Computed values

Cs₂AgRuCl₆ (space group Fm3̄m, No. 225) by DFT-HSE06 → largest sphere-integrated Ru moment magnitude 0.78 Bohr magnetons
PbMnI₄ (space group C2/m, No. 12) by DFT-HSE06 → largest sphere-integrated Mn moment magnitude 4.64 Bohr magnetons
Ba₃CaLa₂Cu₆O₁₃ (space group Cm, No. 8) by DFT-HSE06 → largest sphere-integrated Cu moment magnitude 0.67 Bohr magnetons
Ra2Rh3O8 (space group P-1) by DFT-HSE06 → largest sphere-integrated Rh moment magnitude 0.51 Bohr magnetons, largest sphere-integrated O moment magnitude 0.16 Bohr magnetons
Sc₇NBr₁₂ (space group R3̄, No. 148) by DFT-HSE06 → largest sphere-integrated Sc moment magnitude 0.46 Bohr magnetons
Li₃CrCl₆ (space group R3̄, No. 148) by DFT-HSE06 → largest sphere-integrated Cr moment magnitude 2.78 Bohr magnetons
SrAgF4 (space group I41/a) by DFT-HSE06 → largest sphere-integrated Ag moment magnitude 0.61 Bohr magnetons
FeP₄O₁₂ (space group P1̄, No. 2) by DFT-HSE06 → largest sphere-integrated Fe moment magnitude 4.13 Bohr magnetons, largest sphere-integrated O moment magnitude 0.35 Bohr magnetons
MgIrO4 (space group Pnc2) by DFT-HSE06 → largest sphere-integrated Ir moment magnitude 0.95 Bohr magnetons, largest sphere-integrated O moment magnitude 0.41 Bohr magnetons
K₃Sr₃OsO₈ (space group R3̄m, No. 166) by DFT-HSE06 → largest sphere-integrated Os moment magnitude 0.45 Bohr magnetons
VSiF6 (space group R-3) by DFT-HSE06 → largest sphere-integrated V moment magnitude 2.32 Bohr magnetons
Mn(H2PO4)2·4H2O (space group P-1) by DFT-HSE06 → largest sphere-integrated Mn moment magnitude 4.28 Bohr magnetons
CsHgVCl₆ (space group C2, No. 5) by DFT-HSE06 → largest sphere-integrated V moment magnitude 1.74 Bohr magnetons
La5FeRe3O16 (space group P-1) by DFT-HSE06 → largest sphere-integrated Fe moment magnitude 3.44 Bohr magnetons, largest sphere-integrated Re moment magnitude 0.88 Bohr magnetons
Cs2MnBr5 (space group P4/mmm) by DFT-HSE06 → largest sphere-integrated Mn moment magnitude 3.97 Bohr magnetons
CdCr2SnO6 (space group R3) by DFT-HSE06 → largest sphere-integrated Cr moment magnitude 2.48 Bohr magnetons
Na2FeReO6 (space group R-3) by DFT-HSE06 → largest sphere-integrated Fe moment magnitude 4.04 Bohr magnetons
BiNb₂O₆ (space group C2/m, No. 12) by DFT-HSE06 → largest sphere-integrated Nb moment magnitude 0.20 Bohr magnetons
CsCrF₄ (space group P6̄2m, No. 189) by DFT-HSE06 → largest sphere-integrated Cr moment magnitude 2.37 Bohr magnetons
MnSO₄·4H₂O (space group P2₁/c, No. 14) by DFT-HSE06 → largest sphere-integrated Mn moment magnitude 4.29 Bohr magnetons
Li₄MnTiW₂O₁₂ (space group P1, No. 1) by DFT-HSE06 → largest sphere-integrated Mn moment magnitude 2.57 Bohr magnetons
MgMnF₄ (space group P2₁/c, No. 14) by DFT-HSE06 → largest sphere-integrated Mn moment magnitude 4.25 Bohr magnetons
Sr₂Y₄Cu₂Fe₂O₁₃ (space group C2/c, No. 15) by DFT-HSE06 → largest sphere-integrated Fe moment magnitude 3.75 Bohr magnetons, largest sphere-integrated Cu moment magnitude 0.69 Bohr magnetons, largest sphere-integrated O moment magnitude 0.21 Bohr magnetons
Ra4YIr3O12 (space group R-3m) by DFT-HSE06 → largest sphere-integrated Ir moment magnitude 0.65 Bohr magnetons, largest sphere-integrated O moment magnitude 0.13 Bohr magnetons